First-principles data

Fe$_3$Al$_2$Si$_4$ (010) on an indium arsenide (110) substrate was studied in r2SCAN+rVV10 (remark: this method failed a lab check: work of separation), where its work of separation W$_{sep}$ equals 1.67 J/m2.
Within DFT-r2SCAN, Mo$_2$Cu$_3$Ni$_3$ (P-6m2) is found to have an a of 5.177 Å, a c lattice constant of 4.185 Å, a volumetric mass density of 9.550 g/cm^3, a nearest-neighbor distance averaged over all atoms of 2.542 Å and an average bond length from Mo to its 12 closest atoms of 2.583 Å.